DFT results

crystal	symmetry	theory	refractive index at 589 nm (along b)	refractive index at 589 nm (at 18° from c)	refractive index at 589 nm (at 17° from a)
Sn2VCl6	P2_1/c, monoclinic	r²SCAN+U+rVV10 shifted to the HSE06 gap	2.10	2.14	2.15